Calculated properties

Calculations on PbInFr in #129 with r2SCAN meta-GGA yield an energy above the hull (EAH) of 14 meV/atom, a DOS(E$_F$) of 0.27 per eV per atom, a band value of the electronic specific heat coefficient of 1.89 mJ/(mol K²), a density of 7.25 g/cm3 and a DFT+SOC formation energy of -0.311 eV/atom. Calculations on MoGeO$_2$ in #12 (-2% equibiaxial strain in (010)) with PBEsol+DMFT yield a Sommerfeld coefficient γ of 2.996 mJ/(mol K²). Calculations on CrSnInH$_6$ in #187 with PBEsol+DMFT yield a Sommerfeld coefficient γ of 62.028 mJ/(mol K²). With PBEsol+DMFT, we obtain for delta′-Ti$_2$N a Sommerfeld coefficient γ of 3.669 mJ/(mol K²). Calculations on a (100)-oriented film of Co$_2$Ge (thickness ≈ 7 Å, Ir substituted for the outermost Co) with PBEsol+DMFT yield a Sommerfeld coefficient γ of 22.929 mJ/(mol K²). Calculations on AlCuPdTi in #216 with r2SCAN meta-GGA yield an energy above the hull (EAH) of 0.0 meV/atom, a cohesion energy of 4.64 eV/atom, a DOS(E$_F$) of 0.45 per eV per atom, a band value of the electronic specific heat coefficient of 4.28 mJ/(mol K²) and a density of 7.14 g/cm3. Calculations on PdCoAs in #129 with PBEsol+DMFT yield a Sommerfeld coefficient γ of 1.728 mJ/(mol K²). With r2SCAN meta-GGA, we obtain for La3YCo in C2/m an energy above the hull (EAH) of 46 meV/atom, a cohesion energy of 4.13 eV/atom, a DOS(E$_F$) of 1.01 per eV per atom, a band value of the electronic specific heat coefficient of 11.85 mJ/(mol K²) and a density of 5.89 g/cm3. Calculations on V4PdPt5 in P4/mmm with r2SCAN meta-GGA yield an energy above the hull (EAH) of 37 meV/atom, a cohesion energy of 5.69 eV/atom, a DOS(E$_F$) of 0.70 per eV per atom, a band value of the electronic specific heat coefficient of 16.4 mJ/(mol K²), a density of 14.86 g/cm3 and a DFT+SOC formation energy of -0.562 eV/atom. Calculations on V$_2$S in #129 with r2SCAN+rVV10 yield an energy above the hull (EAH) of 151 meV/atom, a cohesion energy of 5.06 eV/atom, a DOS(E$_F$) of 0.57 per eV per atom, a band value of the electronic specific heat coefficient of 4.02 mJ/(mol K²) and a density of 5.20 g/cm3. Calculations on the Cr$_2$Y$_2$C$_3$(010) surface in #12 (8.4 Å thick) with PBEsol+DMFT yield a Sommerfeld coefficient γ of 14.609 mJ/(mol K²). Calculations on the (100) surface of TiRhCu2 in I4/mmm (7.1 Å film) with PBEsol+DMFT yield a Sommerfeld coefficient γ of 8.032 mJ/(mol K²). Calculations on Zr4CoSi4 in C2/m with PBEsol+DMFT yield a Sommerfeld coefficient γ of 8.082 mJ/(mol K²). With r2SCAN+rVV10, we obtain for NbS$_4$ in #15 an entropy of lattice vibrations at 50 K of 14.0 J/(mol K), an entropy of lattice vibrations at 100 K of 39.0 J/(mol K), an entropy of lattice vibrations at 200 K of 89.0 J/(mol K), an entropy of lattice vibrations at 298 K of 129.0 J/(mol K), an entropy of lattice vibrations at 600 K of 209.0 J/(mol K) and an entropy of lattice vibrations at 1000 K of 271.0 J/(mol K). As measured, PtSn (P63/mmc) has a melting point of 1280 °C, or 1553 K. Calculations on NiAs-type PtSn in P63/mmc with PET-MAD, by thermodynamic integration yield a melting temperature from a universal interatomic potential of 1486 K, a heat of fusion by a universal potential of 58.0 kJ/mol and a volume change on fusion calculated with a universal interatomic potential of 4.0 %. Calculations on a-Al$_{26.1}$Si$_{12.6}$Ba$_{3.4}$O$_{38.2}$N$_{19.7}$ with r2SCAN+rVV10 (remark: a learned potential made the glass) yield a vibrational entropy (300 K) of 1.66 k_B per atom and an E$_{ZPE}$ of 94.2 meV/atom. Calculations on Al$_4$Fe$_5$Cr in #123 with PBEsol+DMFT yield a Sommerfeld coefficient γ of 48.45 mJ/(mol K²). Experiment gives GaP0.5As0.5 (alloy, F-43m) a linear thermal expansion coefficient of 5.91 10⁻⁶/K (lattice constant measurements). Calculations on Ga$_2$PAs in #11 with r2SCAN meta-GGA yield a lowest optical-branch frequency at the BZ center (negative for an imaginary mode) of 62.09 cm^-1, a directionally averaged linear coefficient of thermal expansion (CTE) at room temperature of 6.616 10⁻⁶/K, a Grüneisen parameter at room temperature of 0.847, a constant-pressure heat capacity (Cp) at room temperature of 90.56 J/(mol K) and a S(298.15 K) of 115.64 J/(mol K). Experiment gives Cu5La (Haucke compound, P6/mmm) a Sommerfeld coefficient of 14.4 mJ/(mol K²) (polycrystal, low-temperature calorimetry). With r2SCAN meta-GGA, we obtain for Cu$_5$La in #216 an energy above the hull (EAH) of 50 meV/atom, a cohesion energy of 3.99 eV/atom, a DOS(E$_F$) of 0.40 per eV per atom, a band value of the electronic specific heat coefficient of 5.64 mJ/(mol K²) and a density of 8.32 g/cm3. Calculations on MgMnF6 in R-3 with r2SCAN+U, quasi-harmonic to first order, at constant pressure, with the electrons' part, if any yield a heat capacity at constant pressure at room temperature (r2SCAN+U) of 159.2 J/(mol K). With PBEsol+DMFT, we obtain for CdRh$_2$Nd in #51 a Sommerfeld coefficient γ of 9.412 mJ/(mol K²). Calculations on CoIr6Zn in C2/m with r2SCAN meta-GGA yield an energy above the hull (EAH) of 21 meV/atom, a cohesion energy of 6.16 eV/atom, a DOS(E$_F$) of 0.65 per eV per atom, a band value of the electronic specific heat coefficient of 12.32 mJ/(mol K²), a density of 19.28 g/cm3 and a DFT+SOC formation energy of -0.039 eV/atom. With PBEsol+DMFT, we obtain for a sheet of VS2 in Cmce (2 layers) a Sommerfeld coefficient γ of 11.394 mJ/(mol K²). With r2SCAN meta-GGA, we obtain for Ru$_3$TiO$_8$ in #71 an isochoric heat capacity C$_V$ at T = 50 K of 19 J/(mol K), an isochoric heat capacity C$_V$ at T = 100 K of 71 J/(mol K), an isochoric heat capacity C$_V$ at T = 200 K of 166 J/(mol K), an isochoric heat capacity C$_V$ at T = 298 K of 220 J/(mol K), an isochoric heat capacity C$_V$ at T = 600 K of 275 J/(mol K) and an isochoric heat capacity C$_V$ at T = 1000 K of 290 J/(mol K).